Calculated properties

Compound	Space group	Theory	Result
Ta$_2$NbGe$_6$	C222	r2SCAN+rVV10	conventional cell volume 289.5 Å³; number of formula units Z 2; volume per atom 16.08 Å³
HfSn$_2$O$_6$	Pmn2$_1$	HSE06 hybrid DFT	unit cell volume 219.8 Å³; number of formula units Z 2
B1 silver monofluoride	-	MACE-MPA-0 (machine-learned potential)	cell volume V 127.9 Å³; number of formula units Z 4; volume per atom 15.99 Å³
KNaSrHgSbAs	Pmc2$_1$	r2SCAN meta-GGA	unit cell volume (Z = 2) 353.3 Å³; volume per atom 29.44 Å³